Calculated properties

Crystal & Space group & Theory & Result \\
\hline
La2MgCoSn & P4/mmm & r²SCAN & energy above hull 134 meV/atom; cohesive energy 3.86 eV/atom; states at Fermi level 0.41 per eV per atom; unenhanced Sommerfeld coefficient 4.85 mJ/(mol K²); density 5.97 g/cm³; formation energy with spin-orbit coupling -0.354 eV/atom \\
Ta2Au & Fmmm & r²SCAN & energy above hull 32 meV/atom; cohesive energy 6.56 eV/atom; states at Fermi level 0.56 per eV per atom; unenhanced Sommerfeld coefficient 3.99 mJ/(mol K²); density 17.61 g/cm³; formation energy with spin-orbit coupling -0.137 eV/atom \\
Y4Pt3Sn & Pmm2 & r²SCAN & energy above hull 49 meV/atom; cohesive energy 5.78 eV/atom; states at Fermi level 0.73 per eV per atom; unenhanced Sommerfeld coefficient 13.68 mJ/(mol K²); density 9.38 g/cm³; formation energy with spin-orbit coupling -1.168 eV/atom \\
Sr$_2$ZrTaO$_6$ & C2/m & r²SCAN & energy above hull 47 meV/atom; cohesive energy 6.77 eV/atom; states at Fermi level 0.22 per eV per atom; unenhanced Sommerfeld coefficient 5.2 mJ/(mol K²); density 6.68 g/cm³; formation energy with spin-orbit coupling -3.346 eV/atom \\
Y$_5$In$_2$As & I4/mcm & r²SCAN & energy above hull 156 meV/atom; cohesive energy 4.20 eV/atom; states at Fermi level 0.62 per eV per atom; unenhanced Sommerfeld coefficient 11.76 mJ/(mol K²); density 5.72 g/cm³ \\
NiMn$_7$(PO$_4$)$_{12}$ & P1 & r2SCAN+U & energy above hull 110 meV/atom; states at Fermi level 0.30 per eV per atom; unenhanced Sommerfeld coefficient 48.3 mJ/(mol K²); density 3.40 g/cm³ \\
Hf$_4$Ru$_3$Rh & Pmmm & r²SCAN & energy above hull 24 meV/atom; cohesive energy 7.08 eV/atom; states at Fermi level 0.46 per eV per atom; unenhanced Sommerfeld coefficient 8.56 mJ/(mol K²); density 13.74 g/cm³; formation energy with spin-orbit coupling -0.870 eV/atom \\
YCo$_6$Si$_4$ & P$\bar{6}$m2 & r²SCAN & energy above hull 10 meV/atom; cohesive energy 5.16 eV/atom; states at Fermi level 0.47 per eV per atom; unenhanced Sommerfeld coefficient 12.1 mJ/(mol K²); density 6.93 g/cm³ \\
IrAuSn$_4$ & P4/mmm & r²SCAN & energy above hull 27 meV/atom; cohesive energy 4.10 eV/atom; states at Fermi level 0.35 per eV per atom; unenhanced Sommerfeld coefficient 4.98 mJ/(mol K²); density 10.33 g/cm³; formation energy with spin-orbit coupling -0.170 eV/atom \\
MnV$_2$(PO$_4$)$_3$ & C2/c & r2SCAN+U & energy above hull 4 meV/atom; states at Fermi level 0.16 per eV per atom; unenhanced Sommerfeld coefficient 6.8 mJ/(mol K²); density 3.35 g/cm³ \\
YFeAl & Amm2 & r²SCAN & energy above hull 32 meV/atom; cohesive energy 4.41 eV/atom; states at Fermi level 0.57 per eV per atom; unenhanced Sommerfeld coefficient 4.02 mJ/(mol K²); density 5.08 g/cm³ \\
Sc$_2$Cu$_2$Ag & P4/mbm & r²SCAN & energy above hull 32 meV/atom; cohesive energy 3.98 eV/atom; states at Fermi level 0.75 per eV per atom; unenhanced Sommerfeld coefficient 8.80 mJ/(mol K²); density 6.28 g/cm³ \\